Simulation summary

VHf2Ba3O9 (#12) by r²SCAN+U -> lattice vibrational entropy at 50 K 26 J/(mol K), lattice vibrational entropy at 100 K 98 J/(mol K), lattice vibrational entropy at 200 K 242 J/(mol K), lattice vibrational entropy at 298 K 356 J/(mol K), lattice vibrational entropy at 600 K 590 J/(mol K), lattice vibrational entropy at 1000 K 774 J/(mol K)
NiSrC2 (#38) by DFT (r2SCAN) -> lattice vibrational entropy at 50 K 5.2 J/(mol K), lattice vibrational entropy at 100 K 22.0 J/(mol K), lattice vibrational entropy at 200 K 57.2 J/(mol K), lattice vibrational entropy at 298 K 85.2 J/(mol K), lattice vibrational entropy at 600 K 144.0 J/(mol K), lattice vibrational entropy at 1000 K 191.6 J/(mol K)
CH3KO4S (#14) by r²SCAN+rVV10 -> lattice vibrational entropy at 50 K 20 J/(mol K), lattice vibrational entropy at 100 K 59 J/(mol K), lattice vibrational entropy at 200 K 121 J/(mol K), lattice vibrational entropy at 298 K 169 J/(mol K), lattice vibrational entropy at 600 K 277 J/(mol K), lattice vibrational entropy at 1000 K 377 J/(mol K)
clinopyroxene CaZnGe2O6 (C2/c) by DFT (r2SCAN) -> lattice vibrational entropy at 50 K 10 J/(mol K), lattice vibrational entropy at 100 K 46 J/(mol K), lattice vibrational entropy at 200 K 126 J/(mol K), lattice vibrational entropy at 298 K 194 J/(mol K), lattice vibrational entropy at 600 K 341 J/(mol K), lattice vibrational entropy at 1000 K 461 J/(mol K)
AcSI (#166) by r²SCAN+rVV10 -> lattice vibrational entropy at 50 K 25.2 J/(mol K), lattice vibrational entropy at 100 K 57.3 J/(mol K), lattice vibrational entropy at 200 K 100.8 J/(mol K), lattice vibrational entropy at 298 K 129.0 J/(mol K), lattice vibrational entropy at 600 K 180.0 J/(mol K), lattice vibrational entropy at 1000 K 218.1 J/(mol K)
Rh5Ca2B4 (#69) by DFT (r2SCAN) -> lattice vibrational entropy at 50 K 16 J/(mol K), lattice vibrational entropy at 100 K 69 J/(mol K), lattice vibrational entropy at 200 K 176 J/(mol K), lattice vibrational entropy at 298 K 261 J/(mol K), lattice vibrational entropy at 600 K 433 J/(mol K), lattice vibrational entropy at 1000 K 569 J/(mol K)
AlKTe2 (#140) by r²SCAN+rVV10 -> lattice vibrational entropy at 50 K 27.6 J/(mol K), lattice vibrational entropy at 100 K 68.0 J/(mol K), lattice vibrational entropy at 200 K 124.4 J/(mol K), lattice vibrational entropy at 298 K 161.2 J/(mol K), lattice vibrational entropy at 600 K 228.8 J/(mol K), lattice vibrational entropy at 1000 K 279.6 J/(mol K)
BaMnSe2O8 (#148) by r²SCAN+U -> lattice vibrational entropy at 50 K 30 J/(mol K), lattice vibrational entropy at 100 K 89 J/(mol K), lattice vibrational entropy at 200 K 194 J/(mol K), lattice vibrational entropy at 298 K 277 J/(mol K), lattice vibrational entropy at 600 K 452 J/(mol K), lattice vibrational entropy at 1000 K 596 J/(mol K)
CoRb2S2 (#72) by r²SCAN+rVV10 -> lattice vibrational entropy at 50 K 31.5 J/(mol K), lattice vibrational entropy at 100 K 80.0 J/(mol K), lattice vibrational entropy at 200 K 149.5 J/(mol K), lattice vibrational entropy at 298 K 195.5 J/(mol K), lattice vibrational entropy at 600 K 280.0 J/(mol K), lattice vibrational entropy at 1000 K 343.0 J/(mol K)
In4ZnP4S (#160) by r²SCAN+rVV10 -> lattice vibrational entropy at 50 K 44 J/(mol K), lattice vibrational entropy at 100 K 115 J/(mol K), lattice vibrational entropy at 200 K 233 J/(mol K), lattice vibrational entropy at 298 K 319 J/(mol K), lattice vibrational entropy at 600 K 484 J/(mol K), lattice vibrational entropy at 1000 K 609 J/(mol K)
K3PS4 (#62) by r²SCAN+rVV10 -> lattice vibrational entropy at 50 K 36.0 J/(mol K), lattice vibrational entropy at 100 K 100.8 J/(mol K), lattice vibrational entropy at 200 K 199.2 J/(mol K), lattice vibrational entropy at 298 K 268.0 J/(mol K), lattice vibrational entropy at 600 K 399.2 J/(mol K), lattice vibrational entropy at 1000 K 499.2 J/(mol K)
V2Mn2BaO8 (#142) by r²SCAN+U -> lattice vibrational entropy at 50 K 21 J/(mol K), lattice vibrational entropy at 100 K 75 J/(mol K), lattice vibrational entropy at 200 K 187 J/(mol K), lattice vibrational entropy at 298 K 278 J/(mol K), lattice vibrational entropy at 600 K 471 J/(mol K), lattice vibrational entropy at 1000 K 628 J/(mol K)
NaLiNi(PO4)F (P21/c) by r²SCAN+U -> lattice vibrational entropy at 50 K 7.2 J/(mol K), lattice vibrational entropy at 100 K 36.0 J/(mol K), lattice vibrational entropy at 200 K 103.5 J/(mol K), lattice vibrational entropy at 298 K 161.1 J/(mol K), lattice vibrational entropy at 600 K 288.9 J/(mol K), lattice vibrational entropy at 1000 K 396.0 J/(mol K)
Mo2O5 (#59) by r²SCAN+U+rVV10 -> lattice vibrational entropy at 50 K 6.3 J/(mol K), lattice vibrational entropy at 100 K 28.7 J/(mol K), lattice vibrational entropy at 200 K 81.9 J/(mol K), lattice vibrational entropy at 298 K 127.4 J/(mol K), lattice vibrational entropy at 600 K 228.9 J/(mol K), lattice vibrational entropy at 1000 K 312.2 J/(mol K)
PtLi8O6 (#148) by DFT (r2SCAN) -> lattice vibrational entropy at 50 K 6 J/(mol K), lattice vibrational entropy at 100 K 33 J/(mol K), lattice vibrational entropy at 200 K 120 J/(mol K), lattice vibrational entropy at 298 K 212 J/(mol K), lattice vibrational entropy at 600 K 428 J/(mol K), lattice vibrational entropy at 1000 K 608 J/(mol K)
B1 LuN by DFT (r2SCAN) -> lattice vibrational entropy at 50 K 3.6 J/(mol K), lattice vibrational entropy at 100 K 13.4 J/(mol K), lattice vibrational entropy at 200 K 32.4 J/(mol K), lattice vibrational entropy at 298 K 47.4 J/(mol K), lattice vibrational entropy at 600 K 78.8 J/(mol K), lattice vibrational entropy at 1000 K 103.4 J/(mol K)
Ni9ZnO10 (#2) by r²SCAN+U -> lattice vibrational entropy at 50 K 10 J/(mol K), lattice vibrational entropy at 100 K 68 J/(mol K), lattice vibrational entropy at 200 K 232 J/(mol K), lattice vibrational entropy at 298 K 380 J/(mol K), lattice vibrational entropy at 600 K 690 J/(mol K), lattice vibrational entropy at 1000 K 936 J/(mol K)
ordered CuIn0.5Al0.5S2 (#121) by DFT (r2SCAN) -> lattice vibrational entropy at 50 K 14.4 J/(mol K), lattice vibrational entropy at 100 K 40.4 J/(mol K), lattice vibrational entropy at 200 K 85.6 J/(mol K), lattice vibrational entropy at 298 K 119.2 J/(mol K), lattice vibrational entropy at 600 K 184.8 J/(mol K), lattice vibrational entropy at 1000 K 234.8 J/(mol K)
Cu2P7 (#12) by DFT (r2SCAN) -> lattice vibrational entropy at 50 K 12.6 J/(mol K), lattice vibrational entropy at 100 K 52.2 J/(mol K), lattice vibrational entropy at 200 K 137.7 J/(mol K), lattice vibrational entropy at 298 K 207.9 J/(mol K), lattice vibrational entropy at 600 K 350.1 J/(mol K), lattice vibrational entropy at 1000 K 461.7 J/(mol K)
NaIO3 (Pnma) by DFT (r2SCAN) -> lattice vibrational entropy at 50 K 13.5 J/(mol K), lattice vibrational entropy at 100 K 40.0 J/(mol K), lattice vibrational entropy at 200 K 88.0 J/(mol K), lattice vibrational entropy at 298 K 125.0 J/(mol K), lattice vibrational entropy at 600 K 201.0 J/(mol K), lattice vibrational entropy at 1000 K 262.0 J/(mol K) [measured: standard entropy = 135.1 J/(mol K) (298 K)]
Ta2ZnO6 (#44) by DFT (r2SCAN) -> lattice vibrational entropy at 50 K 14.4 J/(mol K), lattice vibrational entropy at 100 K 47.7 J/(mol K), lattice vibrational entropy at 200 K 121.5 J/(mol K), lattice vibrational entropy at 298 K 183.6 J/(mol K), lattice vibrational entropy at 600 K 317.7 J/(mol K), lattice vibrational entropy at 1000 K 426.6 J/(mol K)
Al2SbO6 (#136) by DFT (r2SCAN) -> lattice vibrational entropy at 50 K 3.6 J/(mol K), lattice vibrational entropy at 100 K 19.8 J/(mol K), lattice vibrational entropy at 200 K 72.9 J/(mol K), lattice vibrational entropy at 298 K 127.8 J/(mol K), lattice vibrational entropy at 600 K 256.5 J/(mol K), lattice vibrational entropy at 1000 K 364.5 J/(mol K)
VBr3 (#2) by r²SCAN+U+rVV10 -> lattice vibrational entropy at 50 K 24.0 J/(mol K), lattice vibrational entropy at 100 K 61.6 J/(mol K), lattice vibrational entropy at 200 K 117.6 J/(mol K), lattice vibrational entropy at 298 K 154.4 J/(mol K), lattice vibrational entropy at 600 K 222.4 J/(mol K), lattice vibrational entropy at 1000 K 272.8 J/(mol K) [measured: VBr3 (hexagonal, R-3): standard entropy = 142.3 J/(mol K) (298 K)]
melilite-type MgBa2Si2O7 by DFT (r2SCAN) -> lattice vibrational entropy at 50 K 20 J/(mol K), lattice vibrational entropy at 100 K 67 J/(mol K), lattice vibrational entropy at 200 K 160 J/(mol K), lattice vibrational entropy at 298 K 235 J/(mol K), lattice vibrational entropy at 600 K 406 J/(mol K), lattice vibrational entropy at 1000 K 547 J/(mol K)